DFT results

With r²SCAN, we obtain for Ag5Cu4 in P-3m1, #164 a conventional cell volume of 133.7 Å³, a number of atoms in the cell of 9 and a volume per atom of 14.86 Å³.
With rVV10, we obtain for FePd3Ni4 in I4/mmm, #139 a unit cell volume of 208.9 Å³ and a number of atoms in the cell of 16.
Calculations on NiAs-type IrSn in P63/mmc, #194 with GAM yield a unit cell volume of 81.14 Å³ and a number of atoms in the cell of 4.
With SCAN, we obtain for B2 ScRh in Pm-3m, #221 a unit cell volume (2 atoms) of 32.60 Å³.
Calculations on Mg4TeSe3 in Pmn21 with HSEsol yield a unit cell volume (16 atoms) of 440.3 Å³.
With r²SCAN, we obtain for La3ZnGa3Ge2 in P-62m, #189 a cell volume (Z = 1) of 206.7 Å³ and a volume per atom of 22.97 Å³.
With GGA-PBEsol, we obtain for InGaSb2 in P3m1 a cell volume (4 atoms) of 126.3 Å³.
With GGA-PBE, we obtain for YInGa2N4 in Cm, #8 a conventional cell volume of 196.5 Å³ and a number of formula units Z of 2.
With GGA-PBE, we obtain for zinc blende AlP in F-43m, #216 a unit-cell volume (Z = 4) of 167.2 Å³ and a volume per atom of 20.89 Å³.
With GGA-PBE, we obtain for Ba2PbTiO6 in Fm-3m, #225 a unit cell volume (Z = 4) of 581.0 Å³.
Calculations on Ga5As4Sb in I-4m2 with HSE06 yield a cell volume of 481.7 Å³ and a number of formula units Z of 2.
With r²SCAN, we obtain for CsTaP2 in I-42d, #122 a volume of the conventional unit cell of 561.9 Å³ and a number of atoms in the cell of 16.
Calculations on Sr2BaBN3 in P4/mmm, #123 with GGA-PBEsol yield a unit cell volume of 130.2 Å³ and a number of formula units Z of 1.
With r²SCAN, we obtain for V3BN in P-3m1, #164 a volume of the unit cell (Z = 2) of 101.1 Å³.
Calculations on ordered Ge0.75Si0.25 in P3m1, #156 with AM05 yield a cell volume of 178.3 Å³, a number of atoms in the cell of 8 and a volume per atom of 22.29 Å³.
With r2SCAN+rVV10, we obtain for CsLiMgS2 in I-4m2 a unit cell volume (10 atoms) of 243.5 Å³ and a volume per atom of 24.35 Å³.
With r2SCAN+rVV10, we obtain for Cu3SF in P-1, #2 a volume of the unit cell of 1072 Å³, a number of atoms in the cell of 80 and a volume per atom of 13.40 Å³.
With HSE06, we obtain for Li2Be2PAs in P4mm, #99 a unit cell volume of 81.25 Å³ and a number of formula units Z of 1.
Calculations on NbVO4F2 in P21/c, #14 with r2SCAN+rVV10 yield a unit-cell volume (Z = 4) of 485.4 Å³.
With optB88-vdW, we obtain for AgCu2Al in Pmm2, #25 a unit-cell volume of 56.37 Å³, a number of formula units Z of 1 and a volume per atom of 14.09 Å³.
With r2SCAN+rVV10, we obtain for half-Heusler ScPtBi a conventional cell volume of 269.8 Å³ and a number of atoms in the cell of 12.
Calculations on Li2CuAl in P42/mmc, #131 with r2SCAN+rVV10 yield a cell volume V (8 atoms) of 110.0 Å³.
Calculations on SnPb4S5 in R-3m, #166 with GGA-PBEsol yield a conventional cell volume (hexagonal axes) of 759.1 Å³ and a number of atoms in the cell of 30.
Calculations on Ta5V16S40 in P2/m, #10 with r²SCAN yield a cell volume of 1158 Å³ and a number of formula units Z of 1.